Computed values

Calculations on B11 TiAg with EAM (force field) yield a conventional cell volume of 70.80 Å³ and a number of atoms in the cell of 4. With HSE06, we obtain for La2PoTe (P4/mmm) a cell volume of 139.4 Å³ and a number of atoms in the cell of 4. With r2SCAN+rVV10, we obtain for Tc3Tl2S2 (C2/m) a volume of the unit cell of 535.4 Å³ and a number of atoms in the cell of 28. Calculations on Au2Ag3 (C2/m) with PBEsol yield a unit cell volume (Z = 2) of 167.7 Å³. With r2SCAN, we obtain for Li7O2BrCl2 (I4/mmm) a volume of the unit cell of 309.4 Å³, a number of formula units Z of 2 and a volume per atom of 12.89 Å³. With vdW-DF-C09, we obtain for GaS (R-3m) a unit cell volume (hexagonal axes) of 259.0 Å³ and a number of atoms in the cell of 12. With r2SCAN, we obtain for ZrZnGa2 (P4/mmm) a conventional cell volume of 132.4 Å³, a number of atoms in the cell of 8 and a volume per atom of 16.55 Å³. Calculations on Ti8C4N (R-3m) with r2SCAN yield a unit cell volume (hexagonal axes) of 474.2 Å³ and a number of formula units Z of 3. With r2SCAN+U, we obtain for NaCrPuO6 (C2/c) a unit cell volume of 531.7 Å³ and a number of formula units Z of 4. With HSEsol, we obtain for Ba6Sn2NCl (P2_1/c) a volume of the unit cell of 731.6 Å³ and a number of formula units Z of 2. With r2SCAN, we obtain for Sr2Ru3O10 (P1) a cell volume V (15 atoms) of 227.1 Å³. Calculations on Hf3BN5 (Pbam) with r2SCAN yield a volume of the unit cell of 413.3 Å³ and a number of atoms in the cell of 36. Calculations on Ca2SiO4 (Cm) with r2SCAN yield a unit cell volume (Z = 4) of 371.6 Å³. Calculations on GaAlNAs (P-6m2) with PBE yield a conventional cell volume (Z = 1) of 69.49 Å³. With PBEsol, we obtain for Tm2PdPtP2 (P-4m2) a cell volume (Z = 1) of 117.6 Å³. Calculations on Y2Pt2In (Immm) with PBEsol yield a unit cell volume of 213.9 Å³ and a number of atoms in the cell of 10.